Computed values

NbEuBa2O6 [C2/c, no. 15]
functional: r2SCAN meta-GGA
single-crystal elastic constant C44: 29.2 GPa
single-crystal elastic constant C55: 71.2 GPa
single-crystal elastic constant C66: 31.8 GPa
single-crystal elastic constant C15: 1.8 GPa
single-crystal elastic constant C25: 10.9 GPa
single-crystal elastic constant C35: 9.3 GPa

Ir2SrP2 [P3221, no. 154], at 300 K
functional: r2SCAN meta-GGA
lattice thermal conductivity κL: 6.7 W m⁻¹ K⁻¹
isotopically pure κph: 6.8 W m⁻¹ K⁻¹
lattice thermal conductivity at a crystallite size of 100 nm: 3.9 W m⁻¹ K⁻¹
thermal diffusivity of the lattice: 3.4 mm²/s
isochoric volumetric heat capacity: 1.98 MJ/(m³ K)
heat-capacity-weighted mean anharmonic linewidth relative to frequency (%): 0.76

triclinic nickel(II) metavanadate
functional: r²SCAN+U, with faces that a learned potential relaxed and DFT didn't
formation energy of a 5 nm nanoparticle from MLIP-relaxed slabs (no DFT relaxation): -2.033 eV per atom

Mn4CaS8 [R-3m, no. 166]
functional: r2SCAN meta-GGA
ωp: 1.33 eV
square root of the mean-square Fermi velocity: 2.11 ×10⁵ m/s
ρ0 × λ: 65.0 ×10⁻¹⁶ Ω m²
plasma frequency along the direction where it is lowest: 1.24 eV
highest plasma frequency ωp in any direction: 1.37 eV
resistivity–mean free path product along the best axis: 60.0 ×10⁻¹⁶ Ω m²

Y6PoO12 [R-3, no. 148]
functional: HSE06 hybrid DFT
calculated E_gap: 2.83 eV

Sn6Ti6Zr [P6/mmm, no. 191]
functional: r2SCAN meta-GGA
shear modulus: 65.5 GPa
tensile modulus: 161 GPa
ν: 0.23
ρ_calc: 6.82 g/cc
bulk modulus (K): 98.8 GPa
elastic anisotropy (universal index): 0.01

YAu2S4O16 [C2/m, no. 12], at 300 K
functional: r2SCAN meta-GGA
κL along a: 1.8 W m⁻¹ K⁻¹
LTC along the b-axis: 2.9 W m⁻¹ K⁻¹
lattice thermal conductivity along the c axis: 1.4 W m⁻¹ K⁻¹

RhAuTe4 [C2/m, no. 12]
functional: r²SCAN+rVV10
real part of the dielectric function at 633 nm: -7.8
absorptive part ε2 of the complex permittivity for 633 nm light: 26

Zn2PdMg3 [P4/mmm, no. 123]
functional: WC
calculated E_gap: 0.00 eV

Ti3BBi [Cmcm, no. 63]
functional: r2SCAN meta-GGA
mean imaginary dielectric constant ε₂ due to interband transitions at wavelengths of 800 to 2500 nm: 25

Sn4AuAg2 [C2/m, no. 12]
functional: r2SCAN meta-GGA
ε2 at 3 eV excluding the intraband (Drude) term: 8.6
ε2 at 5 eV excluding the intraband (Drude) term: 4.2

LaAuN [P4/nmm]
functional: HSE06 hybrid DFT
calculated E_gap: 0.00 eV

CuNdSb2 [P4/nmm, no. 129]
functional: r2SCAN meta-GGA
a-axis plasma energy: 6.0 eV
Drude plasma energy ħω_p in the c direction: 1.8 eV

Sr2Ag3 [Immm]
functional: r2SCAN meta-GGA
resistivity–mean free path product along the worst axis: 29.0 ×10⁻¹⁶ Ω m²

ordered ZnSe0.875S0.125 [F-43m, no. 216], substitutional N on the S site (N_S), in the growth that favours it most
functional: r²SCAN with HSE06 band edges
defect formation energy E^f for a mid-gap Fermi level: 1.63 eV

Al2Au2Mg2Sr [R-3m, no. 166]
functional: GGA-PBEsol
cell volume per atom: 22.0 Å³ per atom

CrBa3O6 [Cmc21, no. 36]
functional: HSE06 hybrid DFT
cell volume per atom: 20.6 Å³ per atom

InCuBa4S6 [P21/c, no. 14]
functional: r²SCAN+rVV10
average electron effective mass: 0.60 m₀

InZrHf2 [P4/mmm, no. 123]
functional: GGA-PBEsol
ΔEf: -0.13 eV per atom

Au2GaPb2 [Cmc21]
functional: GGA-PBEsol
density of electronic states g(E) within roughly 0.2 eV on either side of the Fermi level: 0.307 states/eV per atom

YAgS2O8 [P21/m, no. 11]
functional: r2SCAN meta-GGA
energy above the ground-state hull: 0.0 meV per atom
crystal binding energy relative to isolated atoms: 4.91 eV per atom
ρ_calc: 4.04 g/cc

In4AgPtSr2 [Amm2, no. 38]
functional: r2SCAN meta-GGA
unscreened Drude plasma energy: 4.30 eV
minimum principal-axis bare plasma energy ħω_p,min: 3.80 eV
position of the lowest plasmon resonance: 10.85 eV
LSPR quality factor −ε′/ε″ (λ = 633 nm): 0.08
αs (opaque sample): 39 %
daylight transmission at 10 nm thickness: 26 %

Cu4MgGe2 [R-3m, no. 166]
functional: r2SCAN meta-GGA
remark: metallic, and in good metals electrons carry most of the heat
K/G: 3.78
longitudinal acoustic velocity: 4.25 km/s
transverse wave speed cT: 1.88 km/s
mean sound speed: 2.12 km/s
θD: 258 K
κ_min: 0.74 W m⁻¹ K⁻¹

PbIn9Ag2 [C2/m, no. 12], far pair
functional: GGA-PBEsol
density of electronic states g(E) within roughly 0.4 eV on either side of the Fermi level: 0.426 states/eV per atom